UNI (space group P4/nmm)
functional: rev-vdW-DF2+SOC
net magnetic moment: 1.63 μB per formula unit

PbSb2O6-type SrSb$_2$O$_6$
functional: HSE06
net magnetic moment: 0.00 μB per formula unit

SrSc2TiS6 (space group R-3)
functional: r2SCAN
net magnetic moment: 0.00 μB per formula unit

Zr$_2$VNiGe$_2$ (space group P-4m2)
functional: r2SCAN
remark: another spin order may be lower
net magnetic moment: 1.83 μB per formula unit

cubic double perovskite Sr$_2$MnMoO$_6$
functional: HSE06
net magnetic moment: 0.00 μB per formula unit

CuBi (space group R-3)
functional: LDA
net magnetic moment: 0.00 μB per formula unit

YCo$_2$As$_2$ (space group I4/mmm)
functional: r2SCAN
net magnetic moment: 1.73 μB per formula unit

MgPdO3 (space group R-3)
functional: r2SCAN
net magnetic moment: 0.00 μB per formula unit

LaBiO$_2$Te (space group Cmcm)
functional: r2SCAN+rVV10
net magnetic moment: 0.00 μB per formula unit

Cs$_3$KFeCrO$_8$ (space group P3m1)
functional: r2SCAN+U
remark: the magnetic order is undecided
net magnetic moment: 0.00 μB per formula unit

Li$_{13}$Cr$_5$O$_{18}$ (space group C2)
functional: r2SCAN+U+rVV10
net magnetic moment: 0.00 μB per formula unit

CePt2In2 (space group P21/m)
functional: r2SCAN+rVV10
remark: the magnetic order is undecided
net magnetic moment: 0.00 μB per formula unit

Ca$_2$NiAg (space group C2/m)
functional: r2SCAN
net magnetic moment: 0.00 μB per formula unit

MoGa$_{31}$Sn$_7$Sb$_{16}$Te$_8$Se (space group Cm)
functional: r2SCAN+rVV10
net magnetic moment: 0.00 μB per formula unit

L21 Co$_2$TiSn
functional: PBE+D3
net magnetic moment: 2.0 μB per formula unit

MnTa$_3$Te$_8$ (space group R3m)
functional: r2SCAN+rVV10
net magnetic moment: 2.09 μB per formula unit

Y$_2$N (space group R-3m)
functional: r2SCAN
net magnetic moment: 0.00 μB per formula unit

EuAl$_2$Ge$_2$O$_8$ (space group P-3)
functional: PBE+U
remark: another spin order may be lower
net magnetic moment: 6.99 μB per formula unit

HoPt$_4$Sb (space group F-43m)
functional: r2SCAN
remark: 4f moments left out
net magnetic moment: 0.00 μB per formula unit

CaGaGe (space group P6$_3$/mmc)
functional: r2SCAN
net magnetic moment: 0.00 μB per formula unit

CoNiCu (space group P3m1)
functional: PBE
remark: other calculations of this phase find no net moment
net magnetic moment: 2.16 μB per formula unit

Rh$_3$Ge$_7$ (space group Im-3m)
functional: r2SCAN
net magnetic moment: 0.00 μB per formula unit

Mo$_2$VTe$_4$ (space group P-1)
functional: r2SCAN
remark: doubtful
net magnetic moment: 0.00 μB per formula unit

Sc3CuZn2 (space group Cmmm)
functional: r2SCAN
net magnetic moment: 0.00 μB per formula unit

SrSiTeO$_6$ (space group P312)
functional: r2SCAN
net magnetic moment: 0.00 μB per formula unit

ordered scheelite-type Bi$_3$FeMo$_2$O$_{12}$
functional: HSEsol
remark: in its own antiferromagnetic order
net magnetic moment: 0.00 μB per formula unit

Sc$_4$AlN$_5$ (space group Cmc2$_1$)
functional: r2SCAN
net magnetic moment: 0.00 μB per formula unit

CaB$_2$C$_2$ (space group I4/mcm)
functional: r2SCAN
net magnetic moment: 0.00 μB per formula unit

MgTiMo(PO$_4$)$_3$ (space group R3c)
functional: r2SCAN+U
remark: the magnetic order is undecided
net magnetic moment: 3.00 μB per formula unit

Rb3K2TeO6 (space group C2/m)
functional: r2SCAN
net magnetic moment: 1.00 μB per formula unit

NiIr2 (space group Cm)
functional: r2SCAN
net magnetic moment: 1.5 μB per formula unit

K3AuHg2Pb2 (space group C2/m)
functional: r2SCAN+rVV10
net magnetic moment: 0.00 μB per formula unit